With PBEsol+DMFT at 600 K with no U on the anions, we obtain for bismuth iron oxide (BiFeO4) (I4_1md) (remark: as a metal, which may be false) a daylight transmittance of a 10 nm film of the metal from dynamical mean-field theory of 68 %, a conductivity spectral weight from 0 to 0.5 eV in DMFT, normalised to its band-theory value of 58 %, a DMFT solar absorptance of a flat metal surface of 80 %, an optical absorption coefficient α at λ = 633 nm (DMFT) of 12.7 per μm, a reflectivity at 633 nm (DMFT) of 20 % and a paramagnetic-phase gap from DMFT optics of 0.0 eV.
Calculations on Mn3Ga2Al2 (C2/m) with r²SCAN+DMFT at 600 K with a fixed double counting yield a daylight transmittance of a 10 nm film of the metal from dynamical mean-field theory of 23 %, an energy gap of the paramagnetic phase in the DMFT optical-response calculation of 0.0 eV, a conductivity spectral weight from 0 to 0.5 eV in DMFT, normalised to its band-theory value of 60 %, an optical absorption coefficient α at λ = 5000 nm (DMFT) of 21.8 per μm, a reflectivity at 5000 nm (DMFT) of 79 % and an α_sol (flat surface, DMFT) of 44.6 %.